First-principles data

CuIn (space group C2/m) | GGA-PBEsol | average volume per atom: 17.4 A^3/atom
amorphous Ge28Se62S10 | r2SCAN+rVV10 (remark: a learned potential made the glass) | isochoric specific heat capacity from harmonic phonons at 100 K: 0.221 J/(g K) | isochoric specific heat capacity from harmonic phonons at 150 K: 0.270 J/(g K) | isochoric specific heat capacity from harmonic phonons at 200 K: 0.297 J/(g K) | isochoric specific heat capacity from harmonic phonons at 250 K: 0.312 J/(g K) | isochoric specific heat capacity from harmonic phonons at 300 K: 0.321 J/(g K) | isochoric specific heat capacity from harmonic phonons at 400 K: 0.330 J/(g K)
WC-type zirconium monotelluride | r²SCAN | density of states within about 0.2 eV of the Fermi energy: 0.144 states/eV per atom
Ag4PbMg13In2Te20 (space group I-4) | r2SCANh | formation energy per atom: -0.81 eV atom⁻¹
Hg2CdZnS4 (space group I-42m) | r²SCAN | mercury 5d occupation number per atom: 10 | Hg 5d-band center vs. VBM (occupied states): -6.29 eV | cadmium 4d occupation number per atom: 10 | Cd 4d-band center vs. VBM (occupied states): -7.94 eV | zinc 3d occupation number per atom: 10 | Zn 3d-band center vs. VBM (occupied states): -6.24 eV
Rb2TiBr2Cl4 (space group I4/mmm) | r²SCAN | ε(0): 7.6
Nd2Zn5Sn (space group Cmcm) | r²SCAN | ωp (E ∥ a): 3.9 eV | plasma frequency along the b axis: 2.0 eV | plasma energy along the c axis: 2.8 eV
Pd5Ag2Te (space group I4mm), +1.2% uniaxial strain along [001] | r²SCAN | lattice parameter a: 6.703 Å | c-axis lattice parameter: 5.903 Å | density: 10.96 g/cm^3 | avg. NN distance rNN: 2.666 Å | smallest first-neighbour distance of silver: 2.793 Å | longest Ag–X distance (X = first-shell neighbor): 2.952 Å
RbGdTi2O6 (space group Cmc2_1) | HSE | computed electronic band gap: 4.13 eV
Ba3In2P4 (space group C2/c) | r2SCAN's bands fitted to HSE06's (with spin-orbit coupling) | SOC-included HSE06 gap of the input bands: 1.81 eV
Ag2CuPS4 (space group I-4) | r²SCAN | gravimetric heat capacity at constant volume (298 K): 0.407 J/(g K)
Cu2InAlTe4 (space group I-4) | r2SCAN+rVV10 | density: 5.69 g/cm^3 | energy above the convex hull of competing phases: 2 meV/atom | cohesive energy (E_coh): 3.43 eV atom⁻¹